Simulation summary

We ran HSE12s on neutral antisite Ba on the Ca sublattice in Ba₂CaIn₂Sb₄ (C2/m, no. 12) (36-atom supercell) and found that its mean density of states in a window of roughly ±0.4 eV centred on EF is 0.199 states/eV per atom.